[SevenNet-l3i5 (machine-learned potential)] MgHg2ZnS4 (space group R3m): volume of the conventional unit cell (hexagonal axes) = 582.1 Å³, number of atoms in the cell = 24
[PBEsol] Pb2ZnSe3 (space group Cc, #9): unit cell volume = 670.3 Å³, number of formula units Z = 4
[SevenNet-0 (machine-learned potential)] NiCr2SnO6 (space group R3, #146): unit cell volume (hexagonal axes) = 325.8 Å³, number of atoms in the cell = 30, volume per atom = 10.86 Å³
[r2SCAN] CaSbF5 (space group P21/c, #14): cell volume V (28 atoms) = 406.3 Å³, volume per atom = 14.51 Å³